First-principles data

DFT-r2SCAN gives LaMgAuAl₂ (Imm2) a DOS at EF of 0.49 per eV per atom.